Computed values

compound	symmetry	functional	result
Cd3Ni2La2	Cmmm, No. 65	r2SCAN	spread of the superconducting gap over the Fermi surface in r2SCAN, with any correction for spin-orbit coupling 42 %; London penetration depth without defects in r2SCAN, with any correction for spin-orbit coupling 59 nm; coherence length without defects in r2SCAN, with any correction for spin-orbit coupling 204 nm; product of λ and the phonons' mean square energy in r2SCAN, with any correction for spin-orbit coupling 68 meV²; logarithmic mean energy of the phonons that couple in r2SCAN, with any correction for spin-orbit coupling 7.8 meV; thermodynamic critical field at 0 K 21 mT
In2Ga	I4/mcm	r2SCAN	spread of the superconducting gap over the Fermi surface in r2SCAN, with any correction for spin-orbit coupling 20 %; London penetration depth without defects in r2SCAN, with any correction for spin-orbit coupling 36 nm; coherence length without defects in r2SCAN, with any correction for spin-orbit coupling 102 nm; product of λ and the phonons' mean square energy in r2SCAN, with any correction for spin-orbit coupling 80 meV²; logarithmic mean energy of the phonons that couple 4.7 meV
GaTi3C4	Pm-3m, No. 221	r2SCAN	spread of the superconducting gap over the Fermi surface in r2SCAN, with any correction for spin-orbit coupling 112 %; London penetration depth without defects in r2SCAN, with any correction for spin-orbit coupling 47 nm; coherence length without defects in r2SCAN, with any correction for spin-orbit coupling 870 nm; product of λ and the phonons' mean square energy in r2SCAN, with any correction for spin-orbit coupling 724 meV²; logarithmic mean energy of the phonons that couple in r2SCAN, with any correction for spin-orbit coupling 31.6 meV; thermodynamic critical field at 0 K 6 mT